Calculated properties

| Compound | Symmetry | Functional | Result |
|---|---|---|---|
| Ag3NbSe4 | P-43m | PET-OMat-S (machine-learned potential) | unit cell volume 243.1 Å³; number of formula units Z 1 |
| wurtzite cadmium sulfide | - | Stillinger-Weber (force field) | unit cell volume (4 atoms) 99.33 Å³; volume per atom 24.83 Å³ |
| STe₇V₂W₂ | No. 156 | rev-vdW-DF2 | unit cell volume (12 atoms) 290.9 Å³ |
| KTe₂Zr | No. 160 | r²SCAN+rVV10 | unit cell volume (hexagonal axes, Z = 3) 369.5 Å³ |
| Cd2Zn3S4Se | R3m | PET-OMAD-S (machine-learned potential) | unit cell volume (hexagonal axes) 659.3 Å³; number of formula units Z 3 |
| La₃Mg₃NiPd₂ | No. 189 | MACE-MPA-0 (machine-learned potential) | unit cell volume (9 atoms) 216.9 Å³; volume per atom 24.10 Å³ |
| K2OsO2Br2Cl2 | Fmmm | MACE-MPA-0+D3(BJ) (machine-learned potential) | unit cell volume 963.0 Å³; number of formula units Z 4; volume per atom 26.75 Å³ |
| Pt₂RuZn₃Zr₃ | No. 189 | r2SCAN meta-GGA | unit cell volume 153.8 Å³; number of atoms in the cell 9; volume per atom 17.09 Å³ |
| β-Fe2O(PO4) | I41/amd | DFT (PBE) | unit cell volume (32 atoms) 367.4 Å³; volume per atom 11.48 Å³ |
| Cs₄MoO₁₂Re₂ | No. 122 | r2SCAN meta-GGA | unit cell volume (Z = 4) 1828 Å³ |
| AlHg₂Sr₂Zn | No. 187 | SG4 | unit cell volume (6 atoms) 158.0 Å³ |
| Ta2CrSi6 | C222 | DFT (PBE) | unit cell volume 248.4 Å³; number of atoms in the cell 18 |
| Ba2AlSiP | P21/m | r2SCAN meta-GGA | unit cell volume (10 atoms) 326.4 Å³ |
| Au₂F₁₁HMg | No. 14 | r²SCAN+rVV10 | unit cell volume 820.8 Å³; number of atoms in the cell 60 |
| CrNi₄ | No. 87 | HSE06 hybrid DFT | unit cell volume (Z = 2) 104.3 Å³ |
| hexagonal SrNiO3 | P63/mmc | r²SCAN+U | unit cell volume 118.6 Å³; number of atoms in the cell 10 |